Simulation summary

We ran r2SCAN+rVV10 on C10H12AgN3O6 [P-1] and found that its energy spacing of the two uppermost valence bands is 0.39 eV. We ran QSGW on LaF<sub>3</sub> [No. 194] (uniaxially strained by -2% along [0001]) and found that its strong-absorption edge at α = 10 × 10⁴ cm⁻¹ is 13.19 eV, its R(589 nm) is 4.454 %, its n at 589 nm is 1.535, its extinction coefficient k at 589 nm is 0.000, its n at 193 nm is 1.585 and its extinction coefficient k at 193 nm is 0.000. Experimentally, unstrained LaF3 (P-3c1) has a refractive index of 1.592 (single crystal, at 1064 nm, 300 K). When FeNiIrZn [I-4m2] is calculated with r2SCAN meta-GGA, the CIELAB lightness L* is 81, the color coordinate a* is -1, the colour coordinate b* is -2 and the chroma C* is 2. We ran r2SCAN+U on Ni<sub>5</sub>Lu<sub>3</sub>O<sub>12</sub> [No. 230] and found that its E<sub>form</sub> is -2.0 eV/atom.